GGA-PBEsol predicts that GaInBP3 (P3m1) has a unit-cell volume (Z = 1) of 112.6 Å³.

r²SCAN+rVV10 gives TiSnS$_{4}$ (P$\bar{3}$m1) a unit-cell volume (6 atoms) of 127.5 Å³ and a volume per atom of 21.24 Å³.

r²SCAN+U gives PbMnF$_{6}$ (Fm$\bar{3}$m) a unit-cell volume (32 atoms) of 607.0 Å³.

r²SCAN gives BaCdZn (P6$_{3}$/mmc) a unit-cell volume of 186.3 Å³, a number of atoms in the cell of 6 and a volume per atom of 31.05 Å³.

GGA-PBEsol gives MgCd$_{2}$ZnO$_{4}$ (P3m1) a unit-cell volume of 111.1 Å³ and a number of atoms in the cell of 8.

PET-MAD-S 1.6 (machine-learned potential) gives ordered CdS$_{0.75}$Te$_{0.25}$ (Cmmm) a unit-cell volume (16 atoms) of 353.9 Å³.

GGA-PBEsol predicts that PNbS$_{4}$ (I$\bar{4}$) has a unit-cell volume of 295.3 Å³ and a number of atoms in the cell of 12.

r²SCAN+rVV10 gives Ca$_{2}$CdSe$_{3}$ (Cc) a unit-cell volume (24 atoms) of 781.9 Å³.

r²SCAN+D4 predicts that B33 HfPt (Cmcm) has a unit-cell volume of 148.4 Å³ and a number of atoms in the cell of 8.

GGA-PBEsol gives TaNb$_{3}$Ni$_{16}$Al$_{4}$ (P$\bar{4}$3m) a unit-cell volume (24 atoms) of 289.6 Å³ and a volume per atom of 12.07 Å³.

PET-OMat-S (machine-learned potential) gives A15 Nb a unit-cell volume of 150.2 Å³ and a number of atoms in the cell of 8.

PET-MAD-S 1.6 (machine-learned potential) predicts that t-LaNbO$_{4}$ has a unit-cell volume of 339.1 Å³ and a number of formula units Z of 4.

r²SCAN+rVV10 gives Na$_{8}$Ag$_{3}$ (R$\bar{3}$m) a unit-cell volume (hexagonal axes, 33 atoms) of 836.9 Å³.

r²SCAN+U predicts that Sr2NiCoO6 (I4/mmm) has a unit-cell volume of 224.0 Å³, a number of formula units Z of 2 and a volume per atom of 11.20 Å³.

r²SCAN gives LiF (P6$_{3}$/mmc) a unit-cell volume (Z = 2) of 31.92 Å³.

PET-OMat-S (machine-learned potential) gives CaSc$_{2}$In$_{4}$ (I4/mmm) a unit-cell volume (14 atoms) of 353.1 Å³.

r²SCAN gives LaNbPO (P4/nmm) a unit-cell volume (Z = 2) of 151.6 Å³.

GGA-PBEsol predicts that NbMn$_{4}$Al (F$\bar{4}$3m) has a unit-cell volume of 294.1 Å³ and a number of atoms in the cell of 24.

r²SCAN gives Li$_{2}$ReH$_{9}$ (Cm) a unit-cell volume of 586.8 Å³ and a number of formula units Z of 6.

r²SCAN gives HfTaNb2 (Fm-3m) a unit-cell volume (16 atoms) of 301.9 Å³.

r²SCAN gives ScNbNiC3 (P4/nmm) a unit-cell volume of 125.0 Å³ and a number of atoms in the cell of 12.

r²SCAN+rVV10 predicts that Ba$_{2}$Ge$_{2}$Se$_{5}$ (Pnma) has a unit-cell volume (36 atoms) of 1058 Å³.

r²SCAN+rVV10 predicts that CsCl-type RhIn (Pm$\bar{3}$m) has a unit-cell volume (2 atoms) of 32.73 Å³ and a volume per atom of 16.36 Å³.

rigid-ion Morse (force field) predicts that BaAl2TiO6 (I-42m) (remark: doubtful: it relaxed to a cell whose proportions differ from the given one's by over 8%) has a unit-cell volume (Z = 2) of 222.5 Å³ and a volume per atom of 11.13 Å³.